{"formula": "La2Pt", "sg": "#36", "xc": "r2SCAN", "average Bader volume of La [Å3]": 27.7, "average Bader volume of Pt [Å3]": 35.1}
{"formula": "V4Si2N", "sg": "Pbam", "xc": "r2SCAN", "average Bader volume of V [Å3]": 10.2, "average Bader volume of Si [Å3]": 16.9, "average Bader volume of N [Å3]": 9.6}
{"formula": "Ni3Rh3Ga2", "sg": "#47", "xc": "r2SCAN", "average Bader volume of Ni [Å3]": 10.9, "average Bader volume of Rh [Å3]": 15.5, "average Bader volume of Ga [Å3]": 10.7}
{"formula": "Cu3Zn2Al", "sg": "#65", "xc": "r2SCAN", "average Bader volume of Cu [Å3]": 14.3, "average Bader volume of Zn [Å3]": 12.3, "average Bader volume of Al [Å3]": 7.8}
{"formula": "Ta5NbW4", "sg": "#123", "xc": "r2SCAN", "average Bader volume of Ta [Å3]": 15.4, "average Bader volume of Nb [Å3]": 17.0, "average Bader volume of W [Å3]": 19.1}
{"formula": "Cu3Si2", "sg": "#166", "xc": "r2SCAN", "average Bader volume of Cu [Å3]": 11.7, "average Bader volume of Si [Å3]": 13.0}
{"formula": "KCdUCl6", "sg": "#163", "xc": "r2SCAN+U", "average Bader volume of K [Å3]": 22.7, "average Bader volume of Cd [Å3]": 16.0, "average Bader volume of U [Å3]": 22.0, "average Bader volume of Cl [Å3]": 36.0}
{"formula": "Mn3Pd2Pt3", "sg": "#65", "xc": "r2SCAN", "average Bader volume of Mn [Å3]": 10.5, "average Bader volume of Pd [Å3]": 16.0, "average Bader volume of Pt [Å3]": 18.4}
{"formula": "Li4Fe3Nb2V3O16", "sg": "#1", "xc": "r2SCAN+U", "average Bader volume of Li [Å3]": 3.0, "average Bader volume of Fe [Å3]": 7.7, "average Bader volume of Nb [Å3]": 9.2, "average Bader volume of V [Å3]": 7.8, "average Bader volume of O [Å3]": 13.4}
{"formula": "Ba2Pt4In3Sb", "sg": "#115", "xc": "r2SCAN", "average Bader volume of Ba [Å3]": 25.7, "average Bader volume of Pt [Å3]": 27.3, "average Bader volume of In [Å3]": 19.8, "average Bader volume of Sb [Å3]": 24.1}
{"formula": "Mg3Cu8Zn", "sg": "#160", "xc": "r2SCAN", "average Bader volume of Mg [Å3]": 6.1, "average Bader volume of Cu [Å3]": 16.3, "average Bader volume of Zn [Å3]": 16.1}
{"formula": "NiPt3Al4", "sg": "#146", "xc": "r2SCAN", "average Bader volume of Ni [Å3]": 15.9, "average Bader volume of Pt [Å3]": 24.9, "average Bader volume of Al [Å3]": 5.3}